Ag2UO4 [Cmmm]
functional: r2SCAN+D3(BJ)
remark: doubtful
mean high-frequency relative permittivity: 5.178
orientationally averaged refractive index in the long-wavelength limit: 2.276

NbIrPb [F-43m]
functional: DFT-PBEsol
remark: doubtful
mean high-frequency relative permittivity: 24.23
orientationally averaged refractive index in the long-wavelength limit: 4.923

BeCd2ZnSe4 [R3m], cell parameters taken from BeCd2ZnS4
functional: DFT-PBEsol
remark: doubtful
mean high-frequency relative permittivity: 7.334
orientationally averaged refractive index in the long-wavelength limit: 2.708

BaTe3 (barium tritelluride) [P-42_1m]
functional: DFT-PBEsol
remark: doubtful
mean high-frequency relative permittivity: 18.45
orientationally averaged refractive index in the long-wavelength limit: 4.295